Simulation summary

crystal, symmetry, functional, CIELAB lightness L*, CIELAB a*, colour coordinate b*, metric chroma C*ab
ScTiFe2, P4/mmm, r²SCAN, 75, 3, 2, 4